GaSe on GeSe; r2SCAN+rVV10; areal binding energy: 16.21 meV/Å^2; d_interlayer: 3.40 angstrom; dipole-induced potential step at the interface: -0.083 eV
Fm-3m PaAs(100) on Pmmn Cu3Sn(001); r2SCAN+rVV10; work per unit area to separate the interface into two free surfaces: 1.89 J m⁻²; closest atomic contact across the interface: 2.44 angstrom; contact potential across the interface: -1.36 eV